{"compound": "intermetallic LaScIn", "space_group": "P4/nmm", "method": "r2SCAN", "ε_1 at 633 nm": -2.4, "imaginary part of the dielectric function at 633 nm": 19}
{"compound": "BaZnCO₃F₂", "space_group": "P6₃/m", "system": "F vacancy, in the growth that favours it most", "method": "r²SCAN with HSE06 band edges", "remark": "further charges may be stable", "formation energy (charge +1, Fermi level at VBM) [eV]": -2.84, "formation energy (charge 0, Fermi level at VBM) [eV]": 2.29, "formation energy (charge -1, Fermi level at VBM) [eV]": 7.36}
{"compound": "CaMg6Zn3", "space_group": "P63mc", "method": "r2SCAN", "volume [Å3/atom]": 22.1}
{"compound": "ZrHf₂SiO₈", "space_group": "I4̄2m", "method": "PBEsol", "lowest ω_opt(Γ) (< 0 if imaginary) [cm-1]": 86.66}
{"compound": "K₂PuBr₆ (potassium plutonium bromide)", "space_group": "C2/m", "method": "r²SCAN+rVV10", "local magnetic moment on Pu [μB]": 4.00}
{"compound": "Sr₂V₂O₇ (strontium vanadium oxide)", "space_group": "C2/m", "system": "Si substituting for vanadium", "method": "r²SCAN with HSE06 band edges", "remark": "further charges may be stable", "E(0/−1) - E_VBM [eV]": 1.74, "E_CBM - E(0/−1) [eV]": 3.15}
{"compound": "Cu₃Al(001) (Pmmn)/arsenic(0001) (R3̄m)", "method": "r²SCAN+rVV10", "work of separation [J m-2]": 1.02, "shortest interfacial contact distance [angstrom]": 2.33, "Φ(Cu₃Al) − Φ(As) [eV]": 0.383}
{"compound": "VCeO₄F", "space_group": "C2/m", "method": "r2SCAN", "NN V–O separation [angstrom]": 1.68, "NN Ce–O separation [angstrom]": 2.24, "NN Ce–F separation [angstrom]": 2.26}
{"compound": "ScGeTe₄", "space_group": "Cmc2₁", "method": "r²SCAN+D4", "interlayer sliding barrier [meV Å⁻²]": 6.03}
{"compound": "CaLaMg2Sn2", "space_group": "P-3m1", "method": "r2SCAN", "stiffness coefficient c11 [GPa]": 108, "stiffness coefficient c12 [GPa]": 28.8, "stiffness coefficient c13 [GPa]": 29.5, "stiffness coefficient c33 [GPa]": 65.0, "stiffness coefficient c44 [GPa]": 45.6, "stiffness coefficient c14 [GPa]": -7.6}
{"compound": "FrPt₂Se₃ (francium platinum selenide)", "space_group": "R3̄m", "method": "r²SCAN+rVV10", "convex hull distance ΔE_hull [meV atom⁻¹]": 0.0, "ρ_calc [g cm⁻³]": 8.23, "formation energy with SOC [eV atom⁻¹]": -0.717}
{"compound": "zeta′-SnAu₅", "method": "r2SCAN", "Eliashberg coupling constant λ": 0.58, "proportion of the total e-ph coupling strength λ carried by the three lowest-lying branches [%]": 37, "superconducting T_c [K]": 0.84, "superconducting Tc from anisotropic theory [K]": 0.86, "critical temperature T_c estimated with McMillan's equation [K]": 0.96, "superconducting transition temperature from the Allen–Dynes formula [K]": 0.99, "measured": "superconducting temperature = 1.1 K"}
{"compound": "CoBaP₂O₇", "space_group": "P2₁/c", "method": "r²SCAN+U", "electron effective mass for density of states calculations [m0]": 22, "N_c at room temperature [cm^-3]": 2.5e+21, "separation between the lowest conduction band and the next one of the same spin [eV]": 0.00, "valence-band hole effective mass [m0]": 18, "hole density-of-states effective mass [m0]": 9.1, "300 K effective density of valence-band states N_V [cm^-3]": 6.8e+20}
{"compound": "Sr5Rh14B10", "space_group": "Fmmm", "method": "r2SCAN", "DOS at E_F [per eV per atom]": 0.18}
{"compound": "Ca₃B₂O₆", "space_group": "Pnnm", "method": "r2SCAN", "shear modulus [GPa]": 49.5, "modulus of elasticity [GPa]": 128, "ν": 0.29, "ρ_calc [g cm⁻³]": 2.90, "inverse volume compressibility [GPa]": 101, "universal anisotropic index": 0.36, "measured": "Ca3B2O6 (takedaite, R-3c): density = 3.1 g/cm³ (measured specific gravity)"}
{"compound": "LaAg2", "space_group": "Imma", "method": "r2SCAN", "La 5d PDOS per atom integrated over occupied states": 2.3, "occupied La 5d band center relative to the Fermi level [eV]": -2.01, "La 4f PDOS per atom integrated over occupied states": 0.1, "occupied La 4f band center relative to the Fermi level [eV]": -1.89, "Ag 4d PDOS per atom integrated over occupied states": 9.8, "occupied Ag 4d band center relative to the Fermi level [eV]": -5.09}
{"compound": "Cr₂B₃ (chromium boride)", "space_group": "Cmcm", "method": "PBEsol", "density of states within about 0.4 eV of the Fermi energy [states/eV per atom]": 0.659}
{"compound": "intermetallic TiFeGa₅", "space_group": "P4/mmm", "method": "r2SCAN", "DOS at E_F [per eV per atom]": 0.35}
{"compound": "CdZnIn₄O₈ (cadmium zinc indium oxide)", "space_group": "C2/m", "system": "neutral O self-interstitial, 28-atom cell, from the pure elements", "method": "SevenNet-l3i5 (machine-learned potential)", "defect formation enthalpy ΔH_f [eV]": 1.50}
{"compound": "Ca₅As₂OS", "space_group": "Cmc2₁", "method": "r2SCAN", "electron effective mass for density of states calculations [m0]": 0.58, "N_c at room temperature [cm^-3]": 1.1e+19, "energy distance from the lowest conduction band to the next [eV]": 0.24, "valence-band hole effective mass [m0]": 0.45, "hole density-of-states effective mass [m0]": 1.7, "300 K effective density of valence-band states N_V [cm^-3]": 5.7e+19}
{"compound": "Y₃AgN (yttrium silver nitride)", "space_group": "Imma", "method": "r2SCAN", "stiffness coefficient c44 [GPa]": 46.1, "stiffness coefficient c55 [GPa]": 41.7, "stiffness coefficient c66 [GPa]": 53.0}
{"compound": "Mg2RhCu3", "space_group": "R-3m", "method": "r2SCAN", "ρ_calc [g cm⁻³]": 6.56, "energy above the convex hull of competing phases [meV atom⁻¹]": 14, "cohesive energy per atom [eV atom⁻¹]": 3.64, "electronic density of states at the Fermi level N(E_F) [per eV per atom]": 0.41}
{"compound": "Y₃In₃TiS₈ (yttrium indium titanium sulfide)", "space_group": "R3̄m", "system": "hole-type charge carriers", "method": "HSE06 + SOC", "peak τ-scaled power factor σS²/τ at 900 K under the constraint abs(S) ≥ 100 μV K⁻¹ [×10¹⁰ W/(m K² s)]": 14}
{"compound": "CaVF₆ (calcium vanadium fluoride)", "space_group": "P1̄", "method": "r²SCAN+U", "shear modulus [GPa]": 14.6, "modulus of elasticity [GPa]": 27.5, "ν": -0.05, "ρ_calc [g cm⁻³]": 2.83, "inverse volume compressibility [GPa]": 4.9, "universal anisotropic index": 8.4}